Calculated properties

Q: What does strained cells' levels (r2SCAN, without spin-orbit coupling) give for CuOTl [P2₁/m, no. 11]?
A: The electron deformation potential is 1.1 eV.

Q: What does strained cells' levels (r2SCAN, without spin-orbit coupling) give for Cu₂O₁₆Sb₄Zn₃ [P1, no. 1]?
A: The electron deformation potential is 1.6 eV.

Q: What does strained cells' levels (r2SCAN, without spin-orbit coupling) give for ordered Bi₂Te₁.₅S₁.₅ [R3m, no. 160]?
A: The electron deformation potential is 4.5 eV.

Q: What does strained cells' levels (r2SCAN, without spin-orbit coupling) give for I₂MgSb₂ [R3m, no. 160] (temperature: 600, bands: hse06, carriers: electrons, doping: 19)?
A: The electron deformation potential is 2.7 eV.